praseodymium pentaphosphide (PrP5) in P2_1/m, monoclinic
functional: r²SCAN
K_0: 64 GPa

BaYCuTe3 in Cmcm
functional: r²SCAN
K_0: 39 GPa

Lu2SCl4 in C2/c, monoclinic
functional: r²SCAN
K_0: 14 GPa

Co2Fe15Dy2C in C2/m, monoclinic
functional: r²SCAN
K_0: 141 GPa

Os2LaB2 in Fddd, orthorhombic
functional: r²SCAN
K_0: 198 GPa

Ga5IrSc in P4/mmm, tetragonal
functional: r²SCAN
K_0: 107 GPa

CaHg2ZnTe4 in I-4
functional: r2SCAN+rVV10
K_0: 39 GPa

RhSc6Sb2 in P-62m, hexagonal
functional: r²SCAN
K_0: 81 GPa

Al2Ca2S5 in Ima2, orthorhombic
functional: HSE06
K_0: 67 GPa

Al3MoY2 in R-3m, rhombohedral
functional: r²SCAN
K_0: 96 GPa

scandium sesquiselenide (Sc2Se3) in Fddd, orthorhombic
functional: r²SCAN
K_0: 52 GPa

Sr3Pt2P4 in C2/m
functional: r²SCAN
K_0: 84 GPa

C26H36N2O2 in P-1, triclinic
functional: r2SCAN+rVV10
K_0: 13 GPa

LaAgTe2 in P2/m
functional: r2SCAN+rVV10
K_0: 38 GPa

InHf3 in Pm-3m, cubic
functional: r²SCAN
K_0: 110 GPa

VSb3P6O24 in P1, triclinic
functional: r2SCAN+U
K_0: 68 GPa

Zr3InS in Cmcm
functional: r²SCAN
K_0: 119 GPa

CuAg2P2O7 in C2/c, monoclinic
functional: r²SCAN
K_0: 57 GPa

Mn2LiB7 in Pm, monoclinic
functional: r²SCAN
K_0: 227 GPa

Ga4Na2O7 in P-31m, trigonal
functional: r2SCAN+rVV10
K_0: 138 GPa

La8AgAuAl2 in I4/mmm
functional: PET-OMat-S (machine-learned potential)
K_0: 26 GPa

Zr3Cu3SiGe2 in P-62m
functional: PBEsol
K_0: 148 GPa

SrBr2·H2O in Pnma, orthorhombic
functional: r2SCAN+rVV10
K_0: 32 GPa

NaGd2Os5Si5 in P4/nmm
functional: r²SCAN
K_0: 111 GPa